Calculated properties

- CaZn2Ti2O7 (calcium zinc titanium oxide) (Imm2, no. 44): r²SCAN Raman shift of the strongest line 714 cm^-1, area fraction of the most intense Raman line in per cent 11, differential Raman cross section per unit volume of the strongest line 110 ×10⁻⁹ per cm per sr, Raman efficiency summed over all modes 960 ×10⁻⁹ per cm per sr, directionally averaged high-frequency permittivity 4.51